Simulation summary

Formula	Symmetry	Case	Functional	Remark	Seebeck coefficient at 600 K (doping 1e+18 per cm³) [μV/K]	Seebeck coefficient at 600 K (doping 1e+19 per cm³) [μV/K]	Seebeck coefficient at 600 K (doping 1e+20 per cm³) [μV/K]	Seebeck coefficient at 600 K (doping 1e+21 per cm³) [μV/K]
LiB2N2H11	P21/c	holes	r2SCAN + spin-orbit coupling	-	810	612	414	216
Hg2P2O7·2H2O	P-1	holes	HSE06 + spin-orbit coupling	The holes are so heavy that they may hop rather than move in bands, which the calculation assumes	770	571	372	167
BaLaCuTeSe2	Cmcm	holes	r2SCAN + spin-orbit coupling	The undoped crystal's own electrons and holes change the coefficient by 10 μV/K or more up to 10¹⁸ per cm³ at 900 K, and the second set's often at heavier doping and lower temperature too. Those values hang on the gap, and on giving electrons and holes the same relaxation time. r2SCAN usually makes a gap too narrow. HSE06 gives these bands a gap of 1.56 eV	596	399	214	78
Y2SiO4(CO3)	P-1	free carriers (electrons)	HSE06 + spin-orbit coupling	-	-786	-588	-389	-188